r2SCAN+U run on CaLaMnFeO6 in Pc finished: unit cell volume (Z = 2) = 226.2 Å³
rVV10 run on C2As2F12N2Te4 in P21/c finished: unit cell volume = 812.5 Å³, number of formula units Z = 2
GGA-PBEsol run on LiFe2Mo3N6 in Cmcm finished: unit cell volume = 443.0 Å³, number of formula units Z = 4
r2SCAN+rVV10 run on EuMg8Hg23Te32 in P-42m finished: unit cell volume = 2226 Å³, number of formula units Z = 1
r²SCAN run on RaFe2AsP in I4mm finished: unit cell volume (10 atoms) = 213.8 Å³
PET-OMat-S (machine-learned potential) run on YNiGe3 in Cmmm finished: unit cell volume = 364.7 Å³, number of atoms in the cell = 20
r²SCAN run on LiFeAs in P63mc finished: unit cell volume (Z = 2) = 93.36 Å³
MACE-MPA-0 (machine-learned potential) run on KMoTl2F6 in Fm-3m finished: unit cell volume = 799.7 Å³, number of formula units Z = 4